{"formula": "Pt2Si on top of AlN(000-1)", "xc": "r2SCAN", "interface energy [J/m²]": 1.98}
{"formula": "B1 potassium iodide", "case": "electron carriers", "xc": "HSE06 with spin–orbit coupling", "Seebeck coefficient at 600 K (doping 1e+18 per cm³) [μV/K]": -441, "Seebeck coefficient at 600 K (doping 1e+19 per cm³) [μV/K]": -248, "Seebeck coefficient at 600 K (doping 1e+20 per cm³) [μV/K]": -90}
{"formula": "amorphous Si91Y9 oxynitride with 17% N", "xc": "r2SCAN+rVV10", "remark": "a learned potential made the glass; this method failed its lab check; its conductivities tend to be low", "Allen-Feldman thermal conductivity (600 K) [W/(m K)]": 1.11}
{"formula": "SrMnCuGe2", "sg": "I-4m2, tetragonal", "xc": "r2SCAN", "formation energy [eV per atom]": -0.45}
{"formula": "zinc-blende CdTe", "sg": "F-43m", "case": "Ag on Cd's site next to a vacancy of Cd", "xc": "HSE06", "remark": "Ag_Cd–v_Cd can rearrange into a lower defect", "binding energy (positive if they attract) (Ag_Cd(0) + v_Cd(0) → Ag_Cd–v_Cd(0)) [eV]": 0.34, "binding energy (positive if they attract) (Ag_Cd(-1) + v_Cd(0) → Ag_Cd–v_Cd(-1)) [eV]": 0.31, "binding energy (positive if they attract) (Ag_Cd(-1) + v_Cd(-1) → Ag_Cd–v_Cd(-2)) [eV]": -0.03}
{"formula": "Sr3Sc2O6", "sg": "I4/mmm, tetragonal", "case": "electron carriers", "xc": "r2SCAN with spin–orbit coupling", "Seebeck coefficient at 600 K (doping 1e+18 per cm³) [μV/K]": -624, "Seebeck coefficient at 600 K (doping 1e+19 per cm³) [μV/K]": -426, "Seebeck coefficient at 600 K (doping 1e+20 per cm³) [μV/K]": -228, "Seebeck coefficient at 600 K (doping 1e+21 per cm³) [μV/K]": -53}
{"formula": "Li2MgGeBr6", "sg": "R3, rhombohedral", "xc": "r2SCAN+rVV10", "distance to the next valence band [eV]": 0.67}
{"formula": "pseudowollastonite-type strontium metasilicate", "case": "temperature: 300, mass of: Sr, mass: 40.1", "xc": "Boltzmann equation in r2SCAN, with Sr's mass set to 40.1", "mean lattice thermal conductivity at 300 K by the Boltzmann equation in r2SCAN, with one element's mass changed [W/(m K)]": 3.49, "lattice thermal conductivity in its best direction at 300 K by the Boltzmann equation in r2SCAN, with one element's mass changed [W/(m K)]": 4.27, "lattice thermal conductivity in its worst direction at 300 K by the Boltzmann equation in r2SCAN, with one element's mass changed [W/(m K)]": 3.09, "ratio of the best direction's lattice thermal conductivity to the worst's at 300 K by the Boltzmann equation in r2SCAN, with one element's mass changed": 1.38, "mean lattice thermal conductivity with one isotope of each element at 300 K by the Boltzmann equation in r2SCAN, with one element's mass changed [W/(m K)]": 3.50, "mean width of the phonons, as a share of their frequency, at 300 K by the Boltzmann equation in r2SCAN, with one element's mass changed [%]": 2.36}
{"formula": "VCl3 (vanadium(III) chloride)", "sg": "P-31m, trigonal", "xc": "LDA", "remark": "doubtful: it includes the strain energy of another functional's geometry", "formation energy [eV per atom]": -1.39, "observed": "VCl3 (R-3): formation enthalpy = -137 kcal/mol, or -1.49 eV/atom (298 K)"}
{"formula": "C9H6AuClN3PS3", "sg": "P-1, triclinic", "xc": "rVV10", "hole mass (harmonic mean over directions) [m_e]": 1.933}
{"formula": "BiZnO2F", "sg": "P4mm", "xc": "r2SCAN with spin–orbit coupling", "undoped Seebeck coefficient (900 K) [μV/K]": -306}
{"formula": "Pt6AgAuB2", "sg": "P6/mmm, hexagonal", "xc": "r2SCAN", "mean Bader charge (Pt) [e]": -0.26, "mean Bader charge (Ag) [e]": 0.44, "mean Bader charge (Au) [e]": 0.04, "mean Bader charge (B) [e]": 0.54}
{"formula": "Ba3ZnP3", "sg": "Cmce, orthorhombic", "xc": "HSE06", "sizes of the largest moments within atomic spheres (P) [μB]": 0.19}
{"formula": "CrNi9Sn2", "sg": "P4/mmm, tetragonal", "case": "119Sn Mössbauer spectroscopy", "xc": "r2SCAN", "isomer shift against CaSnO3 or SnO2 (Sn) [mm/s]": 1.38, "quadrupole splitting (Sn) [mm/s]": -0.06, "field gradient Vzz (Sn) [×10²¹ V/m²]": 0.67, "field gradient's asymmetry (Sn)": 0.00}
{"formula": "Lu2TiO5", "sg": "C2/c, monoclinic", "case": "p-type carriers", "xc": "r2SCAN with spin–orbit coupling", "Seebeck coefficient at 600 K (doping 1e+18 per cm³) [μV/K]": 811, "Seebeck coefficient at 600 K (doping 1e+19 per cm³) [μV/K]": 612, "Seebeck coefficient at 600 K (doping 1e+20 per cm³) [μV/K]": 415, "Seebeck coefficient at 600 K (doping 1e+21 per cm³) [μV/K]": 225}
{"formula": "MnFePtNi3", "sg": "Pmmm", "case": "1 + 1 superlattice", "xc": "PBEsol+DMFT", "calculated band gap [eV]": 0.00}
{"formula": "CdHg2Zn2S5", "sg": "R3m, rhombohedral", "xc": "Stillinger-Weber (force field)", "lowest optical phonon at the zone centre (negative if imaginary) [cm⁻¹]": 38.79}
{"formula": "Na5FeCl8", "sg": "Cmmm, orthorhombic", "xc": "HSE06", "calculated band gap [eV]": 3.24}
{"formula": "AlAs (aluminum arsenide)", "case": "pair made of substitutional C on the As site and substitutional C on the As site (C_As–C_As)", "xc": "HSE06", "binding energy (positive if they attract) (Fermi level at the valence band's top) [eV]": -0.62, "binding energy (positive if they attract) (Fermi level at mid-gap) [eV]": -0.62, "binding energy (positive if they attract) (Fermi level at the conduction band's bottom) [eV]": -0.62, "binding energy (positive if they attract) (between neutral defects) [eV]": -0.62}
{"formula": "SrGa", "sg": "Cmcm, orthorhombic", "xc": "r2SCAN", "reflectance (450 nm) [%]": 42, "reflectance (550 nm) [%]": 46, "reflectance (633 nm) [%]": 50, "reflectance (650 nm) [%]": 48}
{"formula": "amorphous 75.8TiO2·24.2Al2O3", "xc": "r2SCAN+rVV10", "remark": "a learned potential made the glass", "harmonic heat capacity (500 K) [J/(g K)]": 0.877, "harmonic heat capacity (600 K) [J/(g K)]": 0.915}
{"formula": "KHTeO3", "sg": "P-1, triclinic", "xc": "r2SCAN", "quadrupole coupling size (H) [MHz]": 0.190, "highest NQR line (H) [MHz]": 0.146, "field gradient Vzz (Te) [×10²¹ V/m²]": -52.9, "field gradient's asymmetry (Te)": 0.62}
{"formula": "Y2CoCu3Ga4", "sg": "P-4m2, tetragonal", "xc": "r2SCAN", "states at the Fermi level [per eV per atom]": 0.40}
{"formula": "monoclinic GaAlO3", "sg": "C2/m, monoclinic", "case": "p-type carriers", "xc": "r2SCAN with spin–orbit coupling", "Seebeck coefficient at 300 K (doping 1e+18 per cm³) [μV/K]": 706, "Seebeck coefficient at 300 K (doping 1e+19 per cm³) [μV/K]": 508, "Seebeck coefficient at 300 K (doping 1e+20 per cm³) [μV/K]": 314, "Seebeck coefficient at 300 K (doping 1e+21 per cm³) [μV/K]": 148}
{"formula": "SiS2 (silicon disulfide)", "sg": "P42/nmc, tetragonal", "case": "wavelength: 248, thickness: 2000, diameter: 50, bias: 3, gap: HSE06, bands: semilocal", "xc": "a photodiode's simulation (drift-diffusion, with HSE06's gap and AMSET on r2SCAN's bands)", "photodiode bandwidth [GHz]": 5.58, "quantum efficiency at 248 nm [%]": 96, "bandwidth-efficiency product [GHz]": 5.38, "saturation current density [A/cm²]": 477.7}
{"formula": "Sc3O4", "sg": "Cmmm, orthorhombic", "xc": "r2SCAN", "shear modulus [GPa]": 99, "Young's modulus [GPa]": 242}
{"formula": "Ti3Co2Ir", "sg": "P4/mmm, tetragonal", "xc": "r2SCAN", "resistivity times mean free path along worst axis [×10⁻¹⁶ Ω m²]": 31.8, "spin polarisation of current [%]": 32}
{"formula": "Ba4TiP4", "sg": "P42/nmc, tetragonal", "xc": "r2SCAN+rVV10", "hole mass (in the ab plane) [m_e]": 0.86, "hole mass (along c) [m_e]": 0.80}
{"formula": "V3Cr2Al2", "sg": "R-3m, rhombohedral", "xc": "r2SCAN", "magnetisation [T]": 0.15, "spin polarisation at Fermi level [%]": 53}
{"formula": "ordered ZnS0.75Se0.25", "sg": "P3m1, trigonal", "xc": "PBEsol", "mean electron effective mass [electron masses]": 0.15}
{"formula": "CaNb2O(P4O13)(P2O7)", "sg": "C2/m, monoclinic", "xc": "r2SCAN", "r2SCAN gap without the coupling [eV]": 2.98}
{"formula": "Nb2RuAu", "sg": "I4/mmm, tetragonal", "xc": "r2SCAN", "electrons per atom (filled shells, Nb 4d)": 4.2, "band centre from the Fermi level (filled shells, Nb 4d) [eV]": -2.33, "electrons per atom (filled shells, Ru 4d)": 7.3, "band centre from the Fermi level (filled shells, Ru 4d) [eV]": -2.40, "electrons per atom (filled shells, Au 5d)": 9.4, "band centre from the Fermi level (filled shells, Au 5d) [eV]": -5.78}